According to HSE06+D3, Bi4GeS7 (P-3m1, No. 164) has a unit cell volume of 285.2 Å³, a number of atoms in the cell of 12 and a volume per atom of 23.77 Å³. At the MACE-MPA-0 (machine-learned potential) level, SnZrTi2O8 (tin zirconium titanium oxide) (P-4m2, No. 115) shows a unit cell volume (Z = 1) of 133.4 Å³. At the r2SCAN meta-GGA level, Ba4HfSn3O12 (R-3m) shows a unit cell volume (hexagonal axes, 60 atoms) of 910.9 Å³. According to DFT (PBEsol), InGaP2 (indium gallium phosphide) (P3m1, No. 156) has a unit cell volume of 274.8 Å³, a number of formula units Z of 3 and a volume per atom of 22.90 Å³. At the DFT (PBEsol) level, SnPb3Cl8 (tin lead chloride) (Cm, No. 8) shows a unit cell volume (Z = 2) of 686.1 Å³. According to DFT (PBE), HfTi2TaSi4 (hafnium titanium tantalum silicide) (Pmmm, No. 47) has a unit cell volume of 125.9 Å³, a number of atoms in the cell of 8 and a volume per atom of 15.74 Å³. At the PET-MAD-S 1.6+D3(BJ) (machine-learned potential) level, Bi3S3SbTe3 (Cm, No. 8) shows a unit cell volume of 602.9 Å³, a number of formula units Z of 2 and a volume per atom of 30.15 Å³. According to PET-MAD-S 1.6 (machine-learned potential), AuBeSb (gold beryllium antimonide) (P63mc, No. 186) has a unit cell volume (Z = 2) of 122.7 Å³. At the r2SCAN+rVV10 level, Zn2OSe (P21) shows a unit cell volume of 1366 Å³ and a number of formula units Z of 20. According to BEEF-vdW, intermetallic YZr5Al4 (P4/mmm, No. 123) has a unit cell volume of 207.9 Å³ and a number of atoms in the cell of 10. At the r2SCAN meta-GGA level, Sr2Zn3Si (Imm2) shows a unit cell volume (Z = 2) of 292.0 Å³. At the r2SCAN meta-GGA level, intermetallic Li2In5 (P4/mbm, No. 127) shows a unit cell volume (14 atoms) of 319.8 Å³. According to DFT (PBE), rock-salt hafnium carbide has a unit cell volume of 101.1 Å³, a number of atoms in the cell of 8 and a volume per atom of 12.64 Å³. At the r2SCAN meta-GGA level, Sc2AlSiGe (Imm2) shows a unit cell volume (Z = 2) of 179.6 Å³ and a volume per atom of 17.96 Å³. At the r2SCAN meta-GGA level, K3Hg6Sn4F23 (C2/m) shows a unit cell volume (Z = 2) of 1297 Å³. According to r2SCAN meta-GGA, CuIn2GaO5 (copper indium gallium oxide) (C2/m, No. 12) has a unit cell volume of 467.3 Å³ and a number of formula units Z of 4. At the r2SCAN meta-GGA level, Ba2O6SbTa (Fm-3m, No. 225) shows a unit cell volume of 616.9 Å³ and a number of atoms in the cell of 40. According to DFT (PBE), InAlSe3 (R-3c) has a unit cell volume (hexagonal axes) of 707.4 Å³ and a number of atoms in the cell of 30. According to PBE+D3, 1T-SnSe2 (P-3m1) has a unit cell volume of 80.59 Å³ and a number of formula units Z of 1. According to rVV10, SSb3ScTe5 (R3m, No. 160) has a unit cell volume (hexagonal axes) of 943.0 Å³ and a number of atoms in the cell of 30. According to r2SCAN meta-GGA, CuAg3Hg2Si2Se4Te4 (C2) has a unit cell volume (32 atoms) of 887.6 Å³. According to rev-vdW-DF2, SnZrS2Se2 (P-1) has a unit cell volume of 147.1 Å³ and a number of formula units Z of 1. According to r2SCAN+rVV10, SrZrSb (strontium zirconium antimonide) (I4/mmm, No. 139) has a unit cell volume (Z = 4) of 350.9 Å³ and a volume per atom of 29.24 Å³. According to rev-vdW-DF2, ClIZn (P42/nmc, No. 137) has a unit cell volume (Z = 8) of 740.6 Å³ and a volume per atom of 30.86 Å³. At the PBE+U level, F3Fe3O4P (R3, No. 146) shows a unit cell volume (hexagonal axes) of 577.2 Å³ and a number of atoms in the cell of 33. At the r2SCAN meta-GGA level, CrSbF6 (R-3) (remark: doubtful: two programs disagree under PBEsol) shows a unit cell volume (hexagonal axes, 24 atoms) of 345.8 Å³. At the PET-MAD-S 1.6 (machine-learned potential) level, O4Si3 (Pbam, No. 55) shows a unit cell volume (Z = 2) of 140.1 Å³. At the r2SCAN meta-GGA level, AsPSb2Ta4 (P-3m1, No. 164) shows a unit cell volume (8 atoms) of 155.0 Å³ and a volume per atom of 19.37 Å³. At the r2SCAN meta-GGA level, intermetallic ZrMnOs (Imma, No. 74) shows a unit cell volume of 196.1 Å³, a number of formula units Z of 4 and a volume per atom of 16.34 Å³. At the AM05 level, intermetallic LaAgZnAl2 (Imm2, No. 44) shows a unit cell volume of 202.0 Å³ and a number of formula units Z of 2. At the r2SCAN meta-GGA level, Zr2N (zirconium nitride) (P42/mnm, No. 136) shows a unit cell volume of 96.84 Å³ and a number of atoms in the cell of 6. According to HSE06 hybrid DFT, CaF2N2Sr3 (R-3m, No. 166) has a unit cell volume (hexagonal axes, 48 atoms) of 873.4 Å³.